At the r2SCAN level, LaThN2 in R-3m shows an electron occupation of the 5d subshell per lanthanum atom of 1.6, an occupied La 5d band center relative to the Fermi level of -2.43 eV, an electron occupation of the 4f subshell per lanthanum atom of 0.2, an occupied La 4f band center relative to the Fermi level of -2.45 eV, an electron occupation of the 6d subshell per thorium atom of 1.8 and an occupied Th 6d band center relative to the Fermi level of -3.16 eV.
According to r2SCAN+rVV10, C6H6N2OS2 in P21, no. 4 has a hull distance of 271 meV per atom, an E_coh of 4.70 eV atom⁻¹ and a crystallographic density Dx of 1.64 g/cm³.
At the r2SCAN level, Ni4Sc3 in R-3, no. 148 shows a Sc-3d N(EF) per eV per Sc atom of 0.46 and a Ni-3d N(EF) per eV per Ni atom of 0.27.
At the r2SCAN level, Pt2FeTi in I4/mmm, no. 139 shows a shear modulus of 107 GPa, a Young's modulus of 277 GPa, a Poisson's ratio (μ) of 0.29, a crystallographic density Dx of 14.2 g/cm³, a bulk modulus of 219 GPa and a universal anisotropy index A^U of 0.81.
According to PBEsol, Cd2OS in Pnma has a lowest zone-centre optic mode frequency (negative when imaginary) of 34.30 1/cm.
At the r2SCAN level, NpSr2RbO6 in P21/c, no. 14 shows a V/N of 17.6 Å^3/atom.
At the r2SCAN+rVV10 level, CmBr4 in P-1, no. 2 shows a magnitude of the Cm spin magnetic moment with spin-orbit coupling of 6.57 μ_B.
At the r2SCAN+rVV10 level, Ni2LaCa in R3m, no. 160 shows a Ca-3d N(EF) per eV per Ca atom of 0.31, a La-5d N(EF) per eV per La atom of 0.62, a La-4f N(EF) per eV per La atom of 0.047 and a Ni-3d N(EF) per eV per Ni atom of 0.67.
According to r2SCAN+rVV10, SnHgCu2Te2S2 in C2, no. 5 has a spectral position of the reflectivity minimum of 450 nm and a reflectivity at the dip of 30 %.
At the r2SCAN+U level, Mn3GeO6 in R3, no. 146 shows an electron occupation of the 2p subshell per oxygen atom of 5.1 and a centre of gravity of the occupied O 2p states with respect to the top of the valence band of -4.05 eV.
According to HSE06, AlAuZr in P63mc, no. 186 (remark: without LO-TO splitting) has a maximum zone-center phonon frequency (no LO-TO splitting) of 317 1/cm.
According to G₀W₀@PBE, cadmium telluromolybdate in P-421m, no. 113 (based on the r²SCAN-rVV10 crystal structure) has a calculated band gap Eg of 4.87 eV. In the lab, CdMoTeO6 (P-421m) shows a band gap of 3.59 eV (tetragonal).
According to r2SCAN, Cu2BaO2 in I41/amd, no. 141 has a wavenumber shift per unit pressure of the highest-lying mode of 3.3 cm-1/GPa, a γi of the highest-frequency mode of 0.39, a lowest Grüneisen parameter among modes from 50 cm-1 upward of -1.8 and an elastic bulk modulus of 73 GPa.
According to r2SCAN, ZrTiAg4 in P4/mmm has an ε′(633 nm) of -2.0 and an imaginary part of the dielectric constant at a wavelength of 633 nm of 20.
According to HSE06, Fr2KBiH2F4 in I4/mmm has a calculated band gap Eg of 3.17 eV.
At the r2SCAN+rVV10 level, D022 NbGa3 (001) on a tetragonal Cu2ZnGeS4 (001) substrate shows a shortest nearest-neighbour distance across the interface of 2.50 Å and a dipole potential step across the interface of 0.49 eV.
According to r2SCAN, SrAg5Zn7 in Imm2 has a Sr-4d N(EF) per eV per Sr atom of 0.95, an Ag-4d N(EF) per eV per Ag atom of 0.048 and a Zn-3d N(EF) per eV per Zn atom of 0.006.
According to r2SCAN, Sr2CuO2(CO3) in I4/m has a shear modulus of 43.3 GPa, a Young's modulus of 113 GPa, a Poisson's ratio (μ) of 0.30, a crystallographic density Dx of 4.81 g/cm³, a bulk modulus of 94.5 GPa and a universal anisotropy index A^U of 0.78.
At the r2SCAN level, Pd4Ca4Ge3 in C2/c, no. 15 shows an electron occupation of the 4d subshell per palladium atom of 9.4, an occupied Pd 4d band center relative to the Fermi level of -3.37 eV, an electron occupation of the 4s subshell per germanium atom of 1.6, an occupied Ge 4s band center relative to the Fermi level of -8.78 eV, an electron occupation of the 4p subshell per germanium atom of 3.5 and an occupied Ge 4p band center relative to the Fermi level of -2.67 eV.
According to r2SCAN, TlNaO in C2/m, no. 12 has a ΔHf of -1.09 eV atom⁻¹.
At the r2SCAN level, RePbO4 in Cmcm, no. 63 shows a bulk modulus K of 120 GPa.
According to r2SCAN, Ir2RuSc3 in P-3m1, no. 164 has a bulk modulus K of 172 GPa.
According to r2SCAN, NiZn2Al6 in P-62m has a plasma frequency ωp of 7.15 eV, a Fermi velocity vF (rms) of 10.9 ×10⁵ m/s, a resistivity–mean free path product (ρλ) of 11.1 ×10⁻¹⁶ Ω m², a minimum plasma energy ħω_p of 5.69 eV, a max. plasma freq. of 9.40 eV and a figure of merit ρλ along the optimal transport axis of 6.87 ×10⁻¹⁶ Ω m².
At the r2SCAN+rVV10 with HSE06 band edges level, Mn on Th's site in ThNI in P4/nmm (remark: further charges may be stable) shows a no. of unpaired e⁻ (charge +1) of 2, a no. of unpaired e⁻ (charge 0) of 3, a no. of unpaired e⁻ (charge -1) of 4 and a no. of unpaired e⁻ (charge -2) of 5.
At the r2SCAN+rVV10 level, C9H11BO4 in P-1 shows an elastic stiffness constant C24 of -10.9 GPa, an elastic stiffness constant C25 of 5.8 GPa, an elastic stiffness constant C26 of -2.1 GPa, an elastic stiffness constant C34 of -6.9 GPa, an elastic stiffness constant C35 of 3.2 GPa and an elastic stiffness constant C36 of -4.2 GPa.
According to r2SCAN, Al2MnCr3 in P4mm, no. 99 has a plasma frequency ωp of 2.10 eV, a Fermi velocity vF (rms) of 2.30 ×10⁵ m/s, a resistivity–mean free path product (ρλ) of 28.6 ×10⁻¹⁶ Ω m², a minimum plasma energy ħω_p of 1.37 eV, a max. plasma freq. of 2.38 eV and a figure of merit ρλ along the optimal transport axis of 22.8 ×10⁻¹⁶ Ω m².
At the r2SCAN+rVV10 level, P63/mcm Hf5Si3(0001) on Fm-3m SrF2(111) shows a shortest nearest-neighbour distance across the interface of 2.11 Å and a dipole potential step across the interface of 1.91 eV.
At the r2SCAN level, the complex formed by a C dopant on an O site and the Cu interstitial in m-hafnium(IV) oxide (remark: the host may rearrange around C_O–Cu_i(-3); a level of C_O–Cu_i may be missing) shows a pair binding energy for C_{O}′′ + Cu_{i}′ → (C_{O}-Cu_{i})′′′ (positive means attraction) of 0.60 eV.
At the r2SCAN level, Sr2VS4 in Pnma shows an electron occupation of the 3d subshell per vanadium atom of 3.7, an occupied V 3d band center relative to the Fermi level of -3.29 eV, an electron occupation of the 3p subshell per sulfur atom of 5.0 and an occupied S 3p band center relative to the Fermi level of -3.42 eV.
At the r2SCAN level, GaPd6Ge in P4/mmm, no. 123 shows a Vzz(Ga) of 0.13 ×10²¹ V/m², an EFG asymmetry parameter η at the Ga site of 0.00, a Ga quadrupolar coupling constant CQ (absolute value) of 0.532 MHz, a position of the highest-frequency peak in the gallium NQR spectrum of 0.266 MHz, a Vzz(Ge) of 0.12 ×10²¹ V/m² and an EFG asymmetry parameter η at the Ge site of 0.00.
According to PBEsol+DMFT, Ag3MnTi4 in P4/mmm, no. 123 has a largest lasting magnetic moment of any d shell in the paramagnetic regime of 0.623 μ_B, a largest instantaneous d-shell magnetic moment of 1.807 μ_B and a quasiparticle mass renormalization of 1.484.
At the HSE06 level, Zn5Se4S in P3m1, no. 156 shows a p-type Fermi surface complexity factor calculated with the HSE06 hybrid functional of 0.9, a minimum effective mass of holes over all directions at the HSE06 level of 0.44 m₀, a min[E_VB1(k) − E_VB2(k)] for the top two valence bands near the VBM (HSE06) of 0.09 eV, an assured p-type complexity factor at the HSE06 level of 0.9 and an assured m*_DOS,h (HSE06) of 0.60 m₀.